{"compound": "lutetium(III) sulfide (Lu₂S₃)", "space_group": "Fddd, orthorhombic", "method": "MACE-MPA-0 (machine-learned potential)", "unit-cell volume [Å³]": 1930, "number of atoms in the cell": 80}
{"compound": "Co₂AlSi", "space_group": "Fm3̄m, cubic", "method": "DFT (PBEsol)", "cell volume V (16 atoms) [Å³]": 172.1}
{"compound": "Li₃CuI₄", "space_group": "I4̄2m, tetragonal", "method": "r2SCAN+rVV10", "cell volume V (16 atoms) [Å³]": 488.0}
{"compound": "WPdNi₄", "space_group": "F4̄3m, cubic", "method": "DFT-LDA", "volume of the conventional unit cell [Å³]": 272.6, "number of atoms in the cell": 24}
{"compound": "MgNb₈Mo₇O₃₂", "space_group": "Cm, monoclinic", "method": "r2SCAN+U", "unit cell volume [Å³]": 1143, "number of atoms in the cell": 96, "volume per atom [Å³]": 11.91}
{"compound": "Y₃AlN", "space_group": "Pm3̄m, cubic", "method": "DFT (r2SCAN)", "unit cell volume [Å³]": 108.4, "number of atoms in the cell": 5, "volume per atom [Å³]": 21.69}
{"compound": "CsAu2Sb", "space_group": "R-3m", "method": "DFT (r2SCAN)", "cell volume V (hexagonal axes, 24 atoms) [Å³]": 1050}
{"compound": "CaY2Au3", "space_group": "P4/mmm", "method": "WC", "unit cell volume (Z = 1) [Å³]": 136.3}